hybrid DFT (HSE06) predicts that Au (space group Fm-3m) ((111) plane strained biaxially by +3%) (remark: doubtful) has a total energy per atom referenced to zero strain of 12.41 meV per atom.
DFT (LDA) predicts that CsCl-type AlPd ((001) plane strained biaxially by +2.4%) (remark: doubtful: the k-mesh, or the interpolation on it, may be too coarse) has a total energy per atom referenced to zero strain of 5.637 meV per atom and an average in-plane normal stress (+ tensile, − compressive) of 3.688 GPa.
WC predicts that B2 MnPd (space group Pm-3m) (+1.2% biaxial strain in the (001) plane) (remark: not the ground state; doubtful) has a total energy per atom referenced to zero strain of -2.476 meV per atom.
DFT (PBEsol) predicts that Hg2MgSe4Zn (space group R3m) (under uniaxial strain of +2.4% in the [0001] direction, other dimensions fixed) has a total energy per atom referenced to zero strain of 4.003 meV per atom and a uniaxial tensile stress (negative in compression) of 2.006 GPa.
DFT (LDA) gives L12 Pd3Sn (space group Pm-3m) (-1.5% biaxial strain in the (111) plane) a total energy per atom referenced to zero strain of 7.540 meV per atom and an average in-plane normal stress (+ tensile, − compressive) of -5.539 GPa.
DFT (PBEsol) predicts that O4SiZn2-III (space group Pnma) ((010) plane strained biaxially by +1%) has a total energy per atom referenced to zero strain of 0.966 meV per atom and an average in-plane normal stress (+ tensile, − compressive) of 1.242 GPa.
WC gives chalcopyrite AgAlSe2 (under uniaxial strain of +1.6% in the [110] direction, other dimensions fixed) a total energy per atom referenced to zero strain of 1.654 meV per atom and a uniaxial tensile stress (negative in compression) of 1.507 GPa.
PET-MAD-S 1.6 (machine-learned potential) predicts that Ga3In2N5 (space group R3m) (under uniaxial strain of +1% in the [11-20] direction, other dimensions fixed) has a total energy per atom referenced to zero strain of 1.089 meV per atom and a uniaxial tensile stress (negative in compression) of 2.718 GPa.
DFT (r2SCAN) gives Hf2InTi2 (space group Pmmm) ((001) plane strained biaxially by +2%) (remark: doubtful) a total energy per atom referenced to zero strain of 7.644 meV per atom.
DFT (r2SCAN) predicts that AcLaS2Se2Tl2 (space group P2/m) (under +1.5% shear between [010] and [100]) has a total energy per atom referenced to zero strain of 0.550 meV per atom and a stress in shear of 0.367 GPa.
DFT (r2SCAN) gives BaCu2SiSe4 (space group I222) (+0.8% uniaxial strain along [100]) a total energy per atom referenced to zero strain of 0.328 meV per atom and a uniaxial tensile stress (negative in compression) of 0.548 GPa.
DFT (PBEsol) gives Cd2MgO5Zn2 (space group R3m) ((10-10) plane strained biaxially by -1%) a total energy per atom referenced to zero strain of 1.347 meV per atom and an average in-plane normal stress (+ tensile, − compressive) of -1.590 GPa.